DFT results

| compound | symmetry | theory | remark | result |
|---|---|---|---|---|
| La2FeNiO6 | R-3 | PBEsol | doubtful: the cells may be in different spin or electronic states, so their differences needn't come from the stated change | net magnetic moment 3.99 μB per formula unit |
| YAgS2 | Fd-3m | r2SCAN | - | net magnetic moment 0.00 μB/formula unit |